Simulation summary

Q: What does r2SCAN+U give for YMn₂PdO₆ in Cmmm, No. 65?
A: The total magnetic moment is 7.0 μB/formula unit.

Q: What does r2SCAN+rVV10 give for Rb₃AgI₄ in P-42₁c, No. 114?
A: The total magnetic moment is 0.00 μB/formula unit.

Q: What does r²SCAN give for YMgB in P-3m1, No. 164?
A: The total magnetic moment is 0.42 μB/formula unit.

Q: What does optB86b-vdW give for ReAg₂Cl₆ in R-3, No. 148 (remark: not the ground state)?
A: The total magnetic moment is 3.00 μB/formula unit.

Task: estimate the PBE+U result for Ba₂EuInP₃ in Pnma, No. 62 (remark: another spin order may be lower).
Answer: total magnetic moment 7.0 μB/formula unit

Q: What does HSE give for corundum-type In₂S₃?
A: The total magnetic moment is 0.00 μB/formula unit.

Task: estimate the HSE result for Cu₂CdGeSe₂S₂ in C2, No. 5.
Answer: total magnetic moment 0.00 μB/formula unit

Task: estimate the HSE result for Ni₃Pt₄Cu in P4/mmm, No. 123 (remark: another spin order may be lower).
Answer: total magnetic moment 4.68 μB/formula unit

Q: What does r²SCAN give for Hf3N2 in C2/m?
A: The total magnetic moment is 0.00 μB/formula unit.

Q: What does r2SCAN+rVV10 give for Pb₂InTe₂Br in Immm, No. 71?
A: The total magnetic moment is 0.00 μB/formula unit.

Task: estimate the r²SCAN result for Rb₄ThO₄ in C2/m, No. 12.
Answer: total magnetic moment 0.00 μB/formula unit

Q: What does r²SCAN give for TiOF in P4/mmm (remark: the magnetic order is undecided)?
A: The total magnetic moment is 0.00 μB/formula unit.